Computed values

LaPd2Zn [Pnma] by r²SCAN => energy above the hull (EAH) 15 meV/atom, energy of cohesion 4.17 eV atom⁻¹, N(EF) 0.52 per eV per atom, bare linear specific-heat coefficient γb 4.88 mJ/(mol K²), mass density 8.88 g/cm^3